First-principles data

formula & space group & method & calculated band gap [eV] \\
\hline
La$_3$YO$_6$ (lanthanum yttrium oxide) & #206 & r2SCAN & 3.48 \\
La$_3$ScTe$_6$ (lanthanum scandium telluride) & #58 & HSE06 & 0.33 \\